DFT results

## Ruddlesden-Popper distrontium titanate
r2SCAN results
magnetic moment per formula unit: 0.00 μB

## MnFe2PtNi8 (Pmmm, #47)
r2SCAN results
remark: another spin order may be lower
magnetic moment per formula unit: 15.63 μB

## NaSr5Ti4V2N12 (P4mm)
r2SCAN results
magnetic moment per formula unit: 0.00 μB

## LuIr2 (R-3m, #166)
PBE results
magnetic moment per formula unit: 0.00 μB

## W2NiCu (P1, #1)
r2SCAN results
magnetic moment per formula unit: 0.1 μB

## Hf3Bi (P-3m1, #164)
r²SCAN+rVV10 results
magnetic moment per formula unit: 0.00 μB

## delafossite AuAlO2 (R-3m, #166)
r2SCAN results
magnetic moment per formula unit: 0.00 μB

## Eu2Ag3TaN4 (C2/c, #15)
PBE+U results
remark: another spin order may be lower
magnetic moment per formula unit: 14.0 μB